Computed values

formula  space group  case  functional  result
tetragonal Sr$_{2}$Cu$_{2}$SeSF$_{2}$  P4mm, No. 99  -  DFT-r2SCAN  largest linear electro-optic coefficient 0.79 pm/V; max. electro-optic FOM (n³r) 8.40 pm/V; maximum n³r/ε with ε along the applied field 0.64 pm/V
tetragonal Ti$_{2}$CrIr$_{2}$CuGa$_{2}$  P$\bar{4}$m2, No. 115  P$\bar{4}$m2 chemical order, 33% hetero-pairs  MACE-MPA-0 (machine-learned potential)  energy difference ΔE with respect to the P$\bar{4}$m2 arrangement having 100% dissimilar-atom pairs 76.63 meV per atom
Na3AuO2  P42/mnm  at 300 K  DFT-r2SCAN  median heat-carrier MFP 24 nm; κ-weighted median phonon speed 1.8 km/s; median τ$_{ph}$ (heat carriers) 10 ps
orthorhombic CdCo(AsO$_{4}$)(OH)  Pnma, No. 62  -  r2SCAN+U  E(VB) − E(VB−1) in the spin channel of the valence-band maximum 0.05 eV